DFT results

MACE-MPA-0 (machine-learned potential) run on AlGaMgO4 (space group Imma, orthorhombic) finished: volume of the conventional unit cell = 286.3 Å³, number of atoms in the cell = 28, volume per atom = 10.22 Å³
SevenNet-0 (machine-learned potential) run on Br3InMg (space group Pm-3m, cubic) finished: conventional cell volume (5 atoms) = 152.2 Å³
PBEsol run on half-Heusler BiLuPt (space group F-43m, cubic) finished: unit cell volume (12 atoms) = 283.4 Å³
r²SCAN run on UReB4 (space group P2/m) finished: cell volume = 309.3 Å³, number of formula units Z = 5, volume per atom = 10.31 Å³